Calculated properties

r2SCAN run on intermetallic NbNi₄Pt (F-43m) finished: mean-field critical temperature = 110 K, θCW = 110 K
r2SCAN+U run on B2 F8 In1 Mn1 (P-3m1) finished: mean-field critical temperature = 289 K, θCW = 264 K